Computed values

Ag2HgGeF8 [No. 10] by HSE06 hybrid DFT -> theoretical minimum direct band gap 2.87 eV, bandgap calculated with spin–orbit coupling (SOC) 2.83 eV, theoretical direct band gap with SOC 2.83 eV
V2SiO7 [No. 176] by r2SCAN meta-GGA -> theoretical minimum direct band gap 3.28 eV
zircon-type calcium chromate by r2SCAN meta-GGA -> theoretical minimum direct band gap 2.60 eV
gamma-stannous fluoride [No. 92] by r2SCAN meta-GGA -> theoretical minimum direct band gap 4.26 eV, bandgap calculated with spin–orbit coupling (SOC) 3.64 eV
BaSc2Te4 [No. 62] by HSE06 hybrid DFT -> theoretical minimum direct band gap 1.04 eV, bandgap calculated with spin–orbit coupling (SOC) 0.78 eV
C12H33F12N6NaO12Si2 [No. 2] by HSE06 hybrid DFT -> theoretical minimum direct band gap 6.24 eV, bandgap calculated with spin–orbit coupling (SOC) 6.24 eV
CsRbK2I4 [No. 10] by HSE06 hybrid DFT -> theoretical minimum direct band gap 4.92 eV, bandgap calculated with spin–orbit coupling (SOC) 4.59 eV, theoretical direct band gap with SOC 4.59 eV
sodium hexachlorozirconate [No. 148] by HSE06+D3 -> theoretical minimum direct band gap 4.95 eV, bandgap calculated with spin–orbit coupling (SOC) 4.89 eV, density 2.60 g/cm³, decomposition energy (negative if stable) -19 meV/atom [measured: Na2ZrCl6 (P-3m1): density 2.34 g/cm³]
NaAgHfTe3 [No. 11] by r²SCAN+rVV10 -> theoretical minimum direct band gap 0.34 eV, bandgap calculated with spin–orbit coupling (SOC) 0.19 eV
Rb2KSbBr6 [No. 225] by HSE06 hybrid DFT -> theoretical minimum direct band gap 3.60 eV
BaVOF5 [No. 57] by HSE06 hybrid DFT -> theoretical minimum direct band gap 5.01 eV, bandgap calculated with spin–orbit coupling (SOC) 5.00 eV
Li2TlPdBr6 [No. 2] by HSE06 hybrid DFT -> theoretical minimum direct band gap 1.27 eV
K2NpTe3 [No. 12] by r²SCAN+rVV10 -> theoretical minimum direct band gap 1.12 eV, bandgap calculated with spin–orbit coupling (SOC) 0.86 eV
Ag2CuCdBr6 [No. 1] by HSE06 hybrid DFT -> theoretical minimum direct band gap 1.30 eV
AgAuBr2Cl2 [C2/c] by HSE06 hybrid DFT -> theoretical minimum direct band gap 1.78 eV, bandgap calculated with spin–orbit coupling (SOC) 1.66 eV, theoretical direct band gap with SOC 1.80 eV
boron monosulfide [No. 160] by HSE06+D3 -> theoretical minimum direct band gap 4.16 eV, density 2.71 g/cm³, decomposition energy (negative if stable) 7 meV/atom
double perovskite Sr2DyNbO6 by r2SCAN meta-GGA (remark: 4f levels left out) -> theoretical minimum direct band gap 3.88 eV
C18H16N2O2S2 [No. 2] by HSE06 hybrid DFT -> theoretical minimum direct band gap 3.82 eV, bandgap calculated with spin–orbit coupling (SOC) 3.75 eV
Li3Mn2FeO6 [No. 12] by r²SCAN+U -> theoretical minimum direct band gap 0.93 eV
CdBeS2 [No. 115] by HSE06 hybrid DFT -> theoretical minimum direct band gap 3.23 eV, bandgap calculated with spin–orbit coupling (SOC) 3.21 eV
TiPtPb [F-43m] by HSE06 hybrid DFT -> theoretical minimum direct band gap 2.00 eV
NaTl2RuCl6 [No. 225] by HSE06 hybrid DFT -> theoretical minimum direct band gap 2.05 eV
Al2Si4O10(O2) [No. 2] by HSE06 hybrid DFT -> theoretical minimum direct band gap 5.73 eV
tetragonal thallium indium ditelluride [No. 140], geometry: r2SCAN-rVV10 by QSGW -> theoretical minimum direct band gap 1.60 eV
PaCl5 [C2/c] by HSE06 hybrid DFT -> theoretical minimum direct band gap 3.79 eV
TlMnFe2Br8 [No. 8] by HSE06 hybrid DFT -> theoretical minimum direct band gap 1.66 eV, bandgap calculated with spin–orbit coupling (SOC) 1.64 eV
Nb9VO25 [No. 82] by HSE06 hybrid DFT -> theoretical minimum direct band gap 3.72 eV
RbMg4BiSb2 [No. 123] by HSE06 hybrid DFT -> theoretical minimum direct band gap 1.56 eV, bandgap calculated with spin–orbit coupling (SOC) 0.81 eV, theoretical direct band gap with SOC 1.28 eV
MgMnTi2O6 [No. 146] by HSE06 hybrid DFT -> theoretical minimum direct band gap 3.67 eV, density 4.29 g/cm³, decomposition energy (negative if stable) 4 meV/atom
Be(SCN)2 [No. 156] by HSE06 hybrid DFT -> theoretical minimum direct band gap 1.37 eV
CsLaP4O12 [No. 4] by HSE06 hybrid DFT -> theoretical minimum direct band gap 7.18 eV, bandgap calculated with spin–orbit coupling (SOC) 7.09 eV
Tl5InCl6 [No. 12] by HSE06 hybrid DFT -> theoretical minimum direct band gap 2.67 eV, bandgap calculated with spin–orbit coupling (SOC) 2.49 eV, theoretical direct band gap with SOC 2.49 eV